DFT results

α-quartz silicon(IV) oxide (P3_221), (F_i + Mg_Si) complex by DFT-HSE06 (remark: Mg_Si–F_i(+2) can rearrange into a lower defect; the host may rearrange around Mg_Si–F_i(+2); Mg_Si–F_i can rearrange into a lower defect) => net spin moment at charge +2 1 μB